Calculated properties

[PBEsol] Zr2MoWSi2 (space group C2/m): cell volume (12 atoms) = 202.0 Å³
[r2SCAN] K4Na2Pd(HIO6)2·8H2O (space group P-1): cell volume (Z = 1) = 506.2 Å³, volume per atom = 10.77 Å³